Task: estimate the r2SCAN result for LiMgAlF6 (lithium magnesium aluminum fluoride) (P312, #149).
Answer: cell volume (Z = 1) 87.84 Å³

Q: What does SevenNet-0 (machine-learned potential) give for Co2PtPd intermetallic (Pmmm, #47)?
A: The cell volume is 53.90 Å³, the number of atoms in the cell is 4 and the volume per atom is 13.48 Å³.

Q: What does PBEsol give for orthorhombic tridymite (silica) (C222_1, #20)?
A: The cell volume (Z = 8) is 369.1 Å³.

Q: What does PBE+D3(BJ) give for AlBN2 (P-6m2, #187)?
A: The cell volume is 48.46 Å³ and the number of atoms in the cell is 4.

Task: estimate the PET-OMat-S (machine-learned potential) result for InBP2 (P3m1, #156).
Answer: cell volume (Z = 1) 72.48 Å³

Task: estimate the r2SCAN+rVV10 result for La3BiS6 (lanthanum bismuth sulfide) (R-3, #148).
Answer: cell volume (hexagonal axes, Z = 6) 1764 Å³

Q: What does r2SCAN give for Ag2Pt2O3 (silver platinum oxide) (I4_1/amd, #141)?
A: The cell volume (28 atoms) is 417.2 Å³.

Q: What does PBEsol give for B2 ScZn (Pm-3m)?
A: The cell volume (Z = 1) is 35.98 Å³.

Q: What does HSEsol+SOC give for Si3C2Ge (Imm2, #44)?
A: The cell volume is 154.4 Å³, the number of formula units Z is 2 and the volume per atom is 12.87 Å³.

Task: estimate the r2SCAN+rVV10 result for C4H14Li2O12P4 (C2/c, #15).
Answer: cell volume 670.3 Å³ and number of atoms in the cell 72

Task: estimate the PBEsol result for NbMo3 intermetallic (P4/mmm, #123).
Answer: cell volume 63.20 Å³ and number of atoms in the cell 4

Task: estimate the r2SCANh result for ordered MgSn0.9375Si0.0625P2 (I-4, #82).
Answer: cell volume 3146 Å³ and number of atoms in the cell 128

Q: What does r2SCAN+rVV10 give for K2MgI4 (potassium magnesium iodide) (Cmmm, #65)?
A: The cell volume is 626.9 Å³ and the number of atoms in the cell is 14.

Task: estimate the r2SCAN+rVV10 result for CaNi(OH)6 (R3, #146).
Answer: cell volume (hexagonal axes) 345.2 Å³, number of atoms in the cell 42 and volume per atom 8.220 Å³

Task: estimate the SOGGA result for Ca3AuAl3Ge2 (P-62m).
Answer: cell volume 180.9 Å³ and number of atoms in the cell 9

Q: What does r2SCAN give for CaB2C4 (Ama2, #40)?
A: The cell volume is 316.7 Å³ and the number of atoms in the cell is 28.

Task: estimate the PBEsol result for thallium bismuth sulfide (R-3m, #166).
Answer: cell volume (hexagonal axes, 12 atoms) 312.4 Å³

Task: estimate the SevenNet-0+D3(BJ) (machine-learned potential) result for HfSn4Se10 (hafnium tin selenide) (P-3m1, #164) (remark: doubtful: it relaxed to a cell whose proportions differ from the given one's by over 8%).
Answer: cell volume (15 atoms) 371.0 Å³ and volume per atom 24.73 Å³

Task: estimate the LDA result for PbSiGe6 (Amm2).
Answer: cell volume (Z = 2) 390.3 Å³

Task: estimate the r2SCAN result for Ti3Si (titanium silicide) (Pm-3n, #223).
Answer: cell volume (Z = 2) 124.2 Å³

Q: What does MACE-MPA-0 (machine-learned potential) give for AgZn2OH3 (P4/mmm, #123)?
A: The cell volume is 82.00 Å³ and the number of atoms in the cell is 7.

Q: What does PET-OMAD-S (machine-learned potential) give for HfRuN2 (hafnium ruthenium nitride) (Pmma, #51)?
A: The cell volume is 84.07 Å³ and the number of atoms in the cell is 8.

Q: What does PBEsol give for In4NAs3 (Amm2, #38)?
A: The cell volume is 393.1 Å³ and the number of formula units Z is 2.

Task: estimate the PBE+D3(BJ) result for GaAlAs2 (gallium aluminum arsenide) (P3m1, #156).
Answer: cell volume 91.99 Å³, number of formula units Z 1 and volume per atom 23.00 Å³

Q: What does PET-OMat-S (machine-learned potential) give for MnCoPtNi intermetallic (Pmmm, #47)?
A: The cell volume is 50.08 Å³ and the number of formula units Z is 1.

Task: estimate the r2SCAN result for CaGeAs (Cmcm, #63).
Answer: cell volume (Z = 4) 306.6 Å³

Task: estimate the GFN1-xTB (tight binding) result for Ga3PAs2 (Cmc21).
Answer: cell volume 562.8 Å³, number of formula units Z 4 and volume per atom 23.45 Å³

Task: estimate the r2SCAN+D4 result for STGS (P321, #150).
Answer: cell volume 300.8 Å³ and number of atoms in the cell 23

Task: estimate the r2SCAN+U result for Al2VO(BO3)2 (R32, #155).
Answer: cell volume (hexagonal axes, Z = 3) 433.8 Å³

Q: What does r2SCAN give for SrRuFeGe2 (strontium ruthenium iron germanide) (I-4m2, #119)?
A: The cell volume is 187.5 Å³ and the number of formula units Z is 2.

Task: estimate the PBEsol result for ordered SnSe0.8Te0.2 (I4/mmm, #139).
Answer: cell volume 546.7 Å³, number of atoms in the cell 20 and volume per atom 27.33 Å³

Q: What does PBEsol give for Mg2Zn2S3Se (P3m1)?
A: The cell volume (8 atoms) is 173.2 Å³ and the volume per atom is 21.65 Å³.